{"compound": "HoReFe11", "space_group": "Imm2", "method": "GGA-PBE", "unit cell volume (26 atoms) [Å³]": 333.6}
{"compound": "BaFe2As2 (barium iron arsenide)", "space_group": "I4/mmm", "method": "r²SCAN", "unit cell volume [Å³]": 215.2, "number of formula units Z": 2, "volume per atom [Å³]": 21.52}
{"compound": "OsSbS", "space_group": "P21/c", "method": "PET-OMAD-S (machine-learned potential)", "unit cell volume [Å³]": 219.9, "number of formula units Z": 4}
{"compound": "Hg3Se2", "space_group": "P-42_1m", "method": "PET-MAD-S 1.6 (machine-learned potential)", "unit cell volume [Å³]": 295.3, "number of formula units Z": 2}